Task: estimate the r2SCAN meta-GGA result for kyawthuite (bismuth antimonate).
Answer: net magnetic moment 0.00 μB per formula unit

Task: estimate the HSE06 hybrid DFT result for LTO La$_{2}$NiO$_{4}$ (remark: other calculations of this phase find no net moment).
Answer: magnetic moment 2.00 μB/formula unit

Task: estimate the HSE06 hybrid DFT result for La2InSbN2 (R3m).
Answer: net moment per formula unit 0.00 μB

Q: What does DFT (PBE) give for Rh$_{2}$SrV$_{2}$ (Fddd, No. 70)?
A: The magnetic moment is 0.00 μB/formula unit.

Task: estimate the WC result for Pt5Co2Sn (I4/mmm) (remark: another spin order may be lower).
Answer: total magnetic moment 4.72 μB/formula unit

Task: estimate the r2SCAN meta-GGA result for Cu3Ga (Pm-3m).
Answer: total spin moment 0.00 μB/formula unit

Q: What does r2SCAN meta-GGA give for KS$_{3}$U (I4/mcm, No. 140)?
A: The total spin moment is 0.00 μB/formula unit.

Q: What does r2SCAN meta-GGA give for H$_{2}$O$_{8}$SrTe$_{2}$ (P2$_{1}$/c, No. 14)?
A: The total spin moment is 0.00 μB per formula unit.